Calculated properties

We ran DFT-r2SCAN on rhombohedral Al4Ga2Zn (R-3m) and found that its magnitude of e²qQ/h at the Ga site is 13.5 MHz and its Ga NQR frequency ν_NQR (highest line) is 6.77 MHz.
When Ba2Mg6ZnAl (R-3m) is calculated with DFT-r2SCAN, the magnitude of e²qQ/h at the Mg site is 7.94 MHz, the Mg NQR frequency ν_NQR (highest line) is 2.36 MHz, the electric field gradient (EFG) V_zz at zinc nuclei is 0.74 ×10²¹ V/m², the quadrupole asymmetry parameter for zinc is 0.00, the magnitude of e²qQ/h at the Zn site is 2.19 MHz and the Zn NQR frequency ν_NQR (highest line) is 0.656 MHz.
We ran DFT-r2SCAN on NaAc2InS5 (Cmc21) and found that its magnitude of e²qQ/h at the In site is 121 MHz and its In NQR frequency ν_NQR (highest line) is 20.1 MHz.
When trigonal ScBaNaCl6 (P-31c) is calculated with r2SCAN+rVV10, the magnitude of e²qQ/h at the Ba site is 1.11 MHz, the Ba NQR frequency ν_NQR (highest line) is 0.555 MHz, the electric field gradient (EFG) V_zz at scandium nuclei is -0.21 ×10²¹ V/m², the quadrupole asymmetry parameter for scandium is 0.00, the magnitude of e²qQ/h at the Sc site is 1.11 MHz and the Sc NQR frequency ν_NQR (highest line) is 0.237 MHz.
When orthorhombic Al2Rb2Si3O10 (Fdd2) is calculated with DFT-r2SCAN, the magnitude of e²qQ/h at the Al site is 1.67 MHz and the Al NQR frequency ν_NQR (highest line) is 0.455 MHz.
When tetragonal IrBa2KO4 (I4/mmm) is calculated with DFT-r2SCAN, the magnitude of e²qQ/h at the Ba site is 33.9 MHz, the Ba NQR frequency ν_NQR (highest line) is 18.1 MHz, the electric field gradient (EFG) V_zz at oxygen nuclei is 7.10 ×10²¹ V/m², the quadrupole asymmetry parameter for oxygen is 0.32, the magnitude of e²qQ/h at the O site is 4.40 MHz and the O NQR frequency ν_NQR (highest line) is 1.29 MHz.
When TiTaGe2Sb2 (P4mm) is calculated with DFT-r2SCAN, the magnitude of e²qQ/h at the Ta site is 1192 MHz, the Ta NQR frequency ν_NQR (highest line) is 255 MHz, the electric field gradient (EFG) V_zz at germanium nuclei is -13.6 ×10²¹ V/m², the quadrupole asymmetry parameter for germanium is 0.02, the magnitude of e²qQ/h at the Ge site is 64.4 MHz and the Ge NQR frequency ν_NQR (highest line) is 10.7 MHz.
When rhombohedral HfMgLa2O6 (R-3) is calculated with DFT-r2SCAN, the magnitude of e²qQ/h at the Mg site is 1.98 MHz, the Mg NQR frequency ν_NQR (highest line) is 0.594 MHz, the electric field gradient (EFG) V_zz at hafnium nuclei is 9.33 ×10²¹ V/m², the quadrupole asymmetry parameter for hafnium is 0.00, the magnitude of e²qQ/h at the Hf site is 761 MHz and the Hf NQR frequency ν_NQR (highest line) is 163 MHz.